First-principles data

Sc₂Mn₂GeSiC (Cm) / DFT-r2SCAN / avg. Bader vol. (Sc): 10.9 Å3 / avg. Bader vol. (Mn): 12.5 Å3 / avg. Bader vol. (Ge): 22.3 Å3 / avg. Bader vol. (Si): 20.7 Å3 / avg. Bader vol. (C): 14.1 Å3
ErNiBC (P4/nmm) / DFT-r2SCAN / avg. Bader vol. (Er): 13.4 Å3 / avg. Bader vol. (Ni): 11.8 Å3 / avg. Bader vol. (B): 6.4 Å3 / avg. Bader vol. (C): 15.3 Å3
Ba₂CeSnS₆ (P2₁/c) / r2SCAN+rVV10 / avg. Bader vol. (Ba): 27.0 Å3 / avg. Bader vol. (Ce): 18.1 Å3 / avg. Bader vol. (Sn): 14.2 Å3 / avg. Bader vol. (S): 29.7 Å3
Ni₃Cr₁₀O₁₈ (P-3) / r2SCAN+U / avg. Bader vol. (Ni): 8.4 Å3 / avg. Bader vol. (Cr): 7.6 Å3 / avg. Bader vol. (O): 11.0 Å3
Mn₂CuSb₃ (P-4m2) / DFT-r2SCAN / avg. Bader vol. (Mn): 13.1 Å3 / avg. Bader vol. (Cu): 14.5 Å3 / avg. Bader vol. (Sb): 25.0 Å3
Ti₆WRh₅ (Cmmm) / DFT-r2SCAN / avg. Bader vol. (Ti): 9.5 Å3 / avg. Bader vol. (W): 20.9 Å3 / avg. Bader vol. (Rh): 20.0 Å3
ZnVO₃ (P-1) / r2SCAN+U / avg. Bader vol. (Zn): 9.5 Å3 / avg. Bader vol. (V): 6.9 Å3 / avg. Bader vol. (O): 11.8 Å3
ScZr₆Zn (Amm2) / DFT-r2SCAN / avg. Bader vol. (Sc): 13.3 Å3 / avg. Bader vol. (Zr): 23.6 Å3 / avg. Bader vol. (Zn): 24.0 Å3